Computed values

r2SCAN run on tetragonal NiY₂BC₂ [P4/nmm] finished: total magnetic moment = 0.00 μB/formula unit
r2SCAN run on orthorhombic Ga₂NiMg [Cmcm] finished: total magnetic moment = 0.00 μB/formula unit
r2SCAN run on monoclinic V₂TiC₃ [C2/m] finished: total magnetic moment = 0.00 μB/formula unit
r2SCAN run on orthorhombic U₂Ag₂O₇ [Imma] finished: total magnetic moment = 0.00 μB/formula unit
PBEsol run on NaSr6O6F [P1] finished: total magnetic moment = 0.00 μB/formula unit
HSE06 run on monoclinic Mn₂Pd₃Co₄ [C2/m] (remark: another spin order may be lower) finished: total magnetic moment = 16.75 μB/formula unit
r²SCAN+rVV10 run on trigonal YbCdO₂H₂Cl₂ [P3m1] finished: total magnetic moment = 0.17 μB/formula unit
optB86b-vdW run on UPdSn [P63/mmc] (remark: other calculations of this phase find no net moment) finished: total magnetic moment = 2.76 μB/formula unit
r²SCAN+rVV10 run on K2Zn5Te6 [P-4m2] finished: total magnetic moment = 0.00 μB/formula unit
r2SCAN run on rhombohedral Cr₂InSbO₆ [R3] (remark: another spin order may be lower) finished: total magnetic moment = 6.0 μB/formula unit
HSE06 run on monoclinic ZnCrO₅P [C2/c] finished: total magnetic moment = 0.00 μB/formula unit
r2SCAN run on TlLaO3 [R-3] finished: total magnetic moment = 0.00 μB/formula unit